Calculated properties

ordered InAs$_{0.75}$P$_{0.25}$ (space group P$\bar{4}$3m, #215) by GGA-PBE => cell volume (8 atoms) 228.9 Å³
Rb$_4$In$_2$S$_5$ (space group P$\bar{1}$, #2) by r2SCAN+rVV10 => unit cell volume (Z = 2) 684.9 Å³
ZrMn$_6$Ge$_6$ (space group P6/mmm, #191) by r²SCAN => unit cell volume 184.2 Å³, number of atoms in the cell 13
Sr$_2$SnF$_8$ (space group Cm, #8) by r²SCAN => unit cell volume 294.4 Å³, number of atoms in the cell 22
ScNi$_3$ (space group Pm$\bar{3}$m, #221) by r²SCAN => cell volume 49.56 Å³, number of formula units Z 1
LaO$_2$ (space group P$\bar{1}$, #2) by PET-MAD-S 1.6 (machine-learned potential) => cell volume 142.5 Å³, number of formula units Z 3
HfZrF$_8$ (space group C222, #21) by PET-MAD-S 1.6+D3(BJ) (machine-learned potential) => unit cell volume 240.7 Å³, number of formula units Z 2, volume per atom 12.03 Å³
AlTiSbO$_6$ (space group Pnc2, #30) by r²SCAN => volume of the unit cell (Z = 4) 364.0 Å³